{"compound": "tetragonal Ta5As4", "space_group": "I4/m", "method": "phonons alone in r²SCAN, at 300 K", "electronic mean free path ℓ at T = 300 K calculated with r²SCAN [nm]": 6.8}
{"compound": "K2AuH2", "space_group": "I4/mmm", "method": "phonons alone in r²SCAN, at 300 K", "electronic mean free path ℓ at T = 300 K calculated with r²SCAN [nm]": 6.4}
{"compound": "rhombohedral Zr2SiTe2", "space_group": "R-3m", "method": "phonons alone in r²SCAN, at 300 K", "electronic mean free path ℓ at T = 300 K calculated with r²SCAN [nm]": 11.5}
{"compound": "NaCl-type tin antimonide", "method": "phonons alone in r²SCAN, at 300 K", "electronic mean free path ℓ at T = 300 K calculated with r²SCAN [nm]": 9.9}
{"compound": "IrSn", "space_group": "P-62m", "method": "phonons alone in r²SCAN, at 300 K", "electronic mean free path ℓ at T = 300 K calculated with r²SCAN [nm]": 28.5}
{"compound": "cubic CaRh2", "space_group": "Fd-3m", "method": "phonons alone in r²SCAN, at 300 K", "electronic mean free path ℓ at T = 300 K calculated with r²SCAN [nm]": 2.1}
{"compound": "trigonal YAuSiH", "space_group": "P-3m1", "method": "phonons alone in r²SCAN, at 300 K", "electronic mean free path ℓ at T = 300 K calculated with r²SCAN [nm]": 8.5}
{"compound": "TiTaC2", "space_group": "R-3m", "method": "phonons alone in r²SCAN, at 300 K", "electronic mean free path ℓ at T = 300 K calculated with r²SCAN [nm]": 6.4}